Calculations on RbZn$_4$P$_3$ (#123) with r²SCAN+rVV10 yield a unit cell volume of 161.6 Å³ and a number of formula units Z of 1.